Simulation summary

r2SCAN+rVV10 shifted to the HSE06 gap run on C6H4O2NBr (space group P-1) finished: refractive index at 589 nm (at 21° from b) = 1.55, refractive index at 589 nm (at 42° from a) = 2.00, refractive index at 589 nm (at 38° from c) = 2.34
r2SCAN shifted to the HSE06 gap run on Eu2(C2O4)(HPO3)2·4H2O (space group P-1) finished: refractive index at 589 nm (at 43° from b) = 1.57, refractive index at 589 nm (at 48° from b) = 1.64, refractive index at 589 nm (at 47° from c) = 1.69
r2SCAN+U shifted to the HSE06 gap run on Rb2CoPdCl6 (space group R-3m) finished: refractive index at 589 nm (across c) = 2.13, refractive index at 589 nm (along c) = 2.14
r2SCAN+rVV10 shifted to the HSE06 gap run on Cs3PaS8 (space group I-42m) finished: refractive index at 589 nm (across c) = 2.18, refractive index at 589 nm (along c) = 2.32